Calculated properties

C14H16N2O8Zn(120) (P-1, no. 2), HO termination above H, from the bulk band edges by r2SCAN+rVV10 -> surface EA 4.0 eV
ordered Cd0.5Hg0.5S(010) (Pmc21, no. 26), 7.2 Å film by vdW-DF3-opt2 -> E_vac − E_VBM 6.0 eV
RbBiSiS4 (P21/c, no. 14) by r2SCAN+rVV10 -> electron effective mass m* 0.61 m_0
silver aluminum chloride AgAlCl5 (C2/c, no. 15) by r2SCAN+rVV10 -> average Bader volume per Ag atom 17.3 Å^3, average Bader volume per Al atom 4.6 Å^3, average Bader volume per Cl atom 31.7 Å^3